- Mo₂Cu₃O₉ [P1̄]: r²SCAN, with a core hole mean O 1s core-level binding energy from core-hole calculations 529.22 eV